formula; space group; system; functional; remark; result
Sc2Se3 (scandium(III) selenide); R-3c, no. 167; -; DFT (LDA); -; "hole mass (harmonic mean over directions) 0.253 m_e; shear modulus (Hill average) 31.47 GPa; Young's modulus (Hill average) 83.08 GPa; elastic constant C11 109.5 GPa; elastic constant C12 56.34 GPa"
NO2SrTa; I4cm, no. 108; -; mBJ; -; hole mass (harmonic mean over directions) 1.436 m_e
MgIn2S4 (magnesium indium sulfide); R-3m, no. 166; -; rev-vdW-DF2; doubtful; hole mass (harmonic mean over directions) 0.848 m_e
Li2MnSiTe4; I-42m, no. 121; constrained to the MgLi2SiTe4 lattice; DFT-HSE06; -; "hole mass (harmonic mean over directions) 0.413 m_e; largest spin moment on one atom 4.472 μB"
MgSnF6 (magnesium hexafluorostannate); Fm-3m, no. 225; -; DFT-r2SCAN; doubtful; hole mass (harmonic mean over directions) 2.801 m_e
CuLiO2Sr; Imma, no. 74; superlattice with 1/1 periodicity; optB88-vdW; -; hole mass (harmonic mean over directions) 0.870 m_e
AuS2Sc; R-3m, no. 166; -; DFT-r2SCAN; -; hole mass (harmonic mean over directions) 0.421 m_e
AgAlS2 (silver aluminium sulfide); P3m1, no. 156; -; DFT-r2SCAN; -; hole mass (harmonic mean over directions) 0.727 m_e